Calculations on Ag2PbI4 (C2/m) with LAK yield a theoretical min. direct gap of 2.777 eV.